Simulation summary

| Crystal | Symmetry | Functional | Result |
|---|---|---|---|
| Ca2NiC2 | P-3m1 | r2SCAN | unit-cell volume (Z = 1) 85.72 Å³; volume per atom 17.14 Å³ |
| Ni₃K₂F₈ | C2/m | r²SCAN+U | unit-cell volume 385.3 Å³; number of atoms in the cell 26 |
| Ga₃BP₃Sb | Amm2 | r²SCAN0 | unit-cell volume (16 atoms) 311.5 Å³; volume per atom 19.47 Å³ |
| C₆H₅O₄N₃ | P2₁/c | r²SCAN+rVV10 | unit-cell volume (Z = 4) 688.3 Å³ |
| RhPtNaO₄ | Pnma | r2SCAN | unit-cell volume 300.4 Å³; number of formula units Z 4 |
| Ga2PN | P3m1 | r2SCAN | unit-cell volume (Z = 1) 62.40 Å³; volume per atom 15.60 Å³ |
| Heusler SnFe₂Ti | Fm3̄m | PBEsol | unit-cell volume 212.6 Å³; number of formula units Z 4 |
| Ti2ZrRuN4 | P-6m2 | SevenNet-l3i5 (machine-learned potential) | unit-cell volume (Z = 1) 85.26 Å³; volume per atom 10.66 Å³ |